At the HSE06 level, AsBa2BiZn [P21/m, No. 11] shows a cell volume of 364.8 Å³, a number of atoms in the cell of 10 and a volume per atom of 36.48 Å³.